* Ag$_{2}$InBSe$_{4}$ (space group I$\bar{4}$): r²SCAN unit cell volume (16 atoms) 375.8 Å³
* NaTl$_{3}$Te$_{4}$ (space group I422): r²SCAN+rVV10 unit cell volume (Z = 2) 512.0 Å³
* dimorphite (tetraarsenic trisulfide): PBE0 (remark: it relaxed far from the starting structure) unit cell volume (Z = 4) 944.4 Å³
* Hg$_{3}$SnS$_{2}$Te$_{2}$ (space group P4/mmm): PET-OMat-S (machine-learned potential) unit cell volume 212.9 Å³, number of atoms in the cell 8
* Sn$_{4}$SiC$_{4}$Ge (space group I$\bar{4}$): PET-OMat-S+D3(BJ) (machine-learned potential) unit cell volume 330.2 Å³, number of atoms in the cell 20
* K$_{5}$SnAs$_{3}$ (space group P2$_{1}$/c): r²SCAN+rVV10 unit cell volume (Z = 4) 1142 Å³
* BaSrHfRuO$_{6}$ (space group F$\bar{4}$3m): GGA-PBE unit cell volume 541.8 Å³, number of atoms in the cell 40
* ScSbO$_{4}$ (space group Cmmm): GGA-PBEsol unit cell volume (12 atoms) 142.8 Å³, volume per atom 11.90 Å³
* Ba$_{4}$Fe$_{6}$O$_{12}$Se (space group I$\bar{4}$3m): r²SCAN+U+rVV10 unit cell volume 954.5 Å³, number of atoms in the cell 46
* La$_{2}$PtCu (space group Pmc2$_{1}$): r²SCAN unit cell volume (Z = 2) 201.0 Å³
* ZrSi$_{2}$O$_{6}$ (space group C222): DFT-LDA unit cell volume (Z = 2) 301.0 Å³
* Bi$_{2}$Sb$_{2}$SeTe$_{5}$ (space group Cm): PBE+D3(BJ) unit cell volume 633.0 Å³, number of formula units Z 2, volume per atom 31.65 Å³
* BaCoCuP$_{2}$ (space group I$\bar{4}$m2): vdW-DF2 unit cell volume (Z = 2) 206.3 Å³
* strontium gallium tantalate (space group I4/m): r²SCAN unit cell volume (20 atoms) 245.2 Å³
* YReB$_{2}$ (space group Pnma): r²SCAN unit cell volume (Z = 4) 202.1 Å³
* Na$_{2}$HfZr$_{3}$N$_{6}$ (space group Cm): MACE-MPA-0 (machine-learned potential) unit cell volume 315.8 Å³, number of formula units Z 2, volume per atom 13.16 Å³
* Ta2NbC3 (space group Immm): r²SCAN unit cell volume 133.9 Å³, number of atoms in the cell 12
* YRh$_{2}$ (space group Fd$\bar{3}$m): GGA-PBEsol unit cell volume 412.4 Å³, number of formula units Z 8, volume per atom 17.19 Å³
* Rb$_{2}$LiWCl$_{6}$ (space group Fm$\bar{3}$m): r²SCAN+rVV10 unit cell volume 982.4 Å³, number of formula units Z 4, volume per atom 24.56 Å³
* Li$_{3}$Ga$_{2}$ (space group R$\bar{3}$m): r²SCAN unit cell volume (hexagonal axes, 15 atoms) 223.2 Å³, volume per atom 14.88 Å³
* CdZn$_{3}$Se$_{3}$Te (space group R3m): HISS unit cell volume (hexagonal axes) 611.8 Å³, number of formula units Z 3, volume per atom 25.49 Å³
* HgZn$_{5}$S$_{5}$Se (space group P3m1): Stillinger-Weber (force field) unit cell volume 254.2 Å³, number of formula units Z 1
* BaCaZn2Ge2 (space group P-3m1): GGA-PBEsol unit cell volume 141.8 Å³, number of atoms in the cell 6
* SiGe4C (space group P3m1): HSE unit cell volume (Z = 1) 112.1 Å³, volume per atom 18.69 Å³